With r²SCAN's bands fitted to HSE06's (with spin-orbit coupling), we obtain for ordered Sn0.5Ge0.5O2 in P2/c, #13 (temperature: 300, bands: hse06, carriers: electrons, doping: 19) a band gap of the bands used, in HSE06 with spin-orbit coupling of 3.53 eV.
With r²SCAN's bands fitted to HSE06's (with spin-orbit coupling), we obtain for Cu2ZnIn2S5 in Cm, #8 a band gap of the bands used, in HSE06 with spin-orbit coupling of 1.20 eV.
With r²SCAN's bands fitted to HSE06's (with spin-orbit coupling), we obtain for Cd2PI in I-42d, #122 a band gap of the bands used, in HSE06 with spin-orbit coupling of 1.86 eV.
Calculations on ordered ZnSe0.8S0.2 in R3m, #160 with r²SCAN's bands fitted to HSE06's (with spin-orbit coupling) yield a band gap of the bands used, in HSE06 with spin-orbit coupling of 2.42 eV.
Calculations on Ag2ZnIn2S5 in Cm, #8 with r²SCAN's bands fitted to HSE06's (with spin-orbit coupling) yield a band gap of the bands used, in HSE06 with spin-orbit coupling of 1.25 eV.
With r²SCAN's bands fitted to HSE06's (with spin-orbit coupling), we obtain for CdBeSe2 in I-42d (temperature: 300, bands: hse06, carriers: holes, doping: 19) a band gap of the bands used, in HSE06 with spin-orbit coupling of 2.70 eV.
Calculations on Pb3(AsO4)2 in P21/c with r²SCAN's bands fitted to HSE06's (with spin-orbit coupling) yield a band gap of the bands used, in HSE06 with spin-orbit coupling of 4.42 eV.
Calculations on Cu2SiTe3 in Cc, #9 with r²SCAN's bands fitted to HSE06's (with spin-orbit coupling) yield a band gap of the bands used, in HSE06 with spin-orbit coupling of 0.68 eV.
Calculations on Tl2HgSnTe4 in I-42m, #121 with r²SCAN's bands fitted to HSE06's (with spin-orbit coupling) yield a band gap of the bands used, in HSE06 with spin-orbit coupling of 0.38 eV.
With r²SCAN's bands fitted to HSE06's (with spin-orbit coupling), we obtain for TlInS2 in R-3m, #166 (temperature: 600, bands: hse06, carriers: electrons, doping: 19) a band gap of the bands used, in HSE06 with spin-orbit coupling of 1.21 eV.